crystal & space group & case & method & remark & result \\
\hline
CoAl$_{4}$B$_{2}$O$_{10}$ & P2$_{1}$/c, No. 14 & - & r²SCAN+U & - & Co RMS displacement per axis at 0 K 0.038 angstrom; Al RMS displacement per axis at 0 K 0.042 angstrom; B RMS displacement per axis at 0 K 0.048 angstrom; O RMS displacement per axis at 0 K 0.048 angstrom \\
OsGeSi & Cmce, No. 64 & (211) face & DFT-r2SCAN & - & surface energy 1.7 J/m2 \\
CuAuIn$_{4}$ & P4/mmm, No. 123 & - & DFT-PBEsol & - & ρλ along the c-axis 11.03 10⁻¹⁶ Ω m² \\
Ce$_{2}$ZrTiN$_{5}$ & Cmc2$_{1}$, No. 36 & - & DFT-r2SCAN & - & average Bader charge of Ce 1.97 e; average Bader charge of Zr 2.28 e; average Bader charge of Ti 1.99 e; average Bader charge of N -1.64 e \\
HfNbCoSi$_{2}$ & C2/m, No. 12 & - & DFT-HSE06 & - & calculated bandgap energy 0.0 eV \\
ZnAsS$_{3}$ & C2/m, No. 12 & - & sX-LDA & - & calculated bandgap energy 2.3 eV \\
BeNiO2 & P3m1 & (01-11) surface & r²SCAN+U & may be polar & surface energy 1.3 J/m2 \\
HfZrGe & P$\bar{6}$2m, No. 189 & - & DFT-r2SCAN & - & spectral position of the reflectivity minimum 410 nm; reflectance at the dip 36 % \\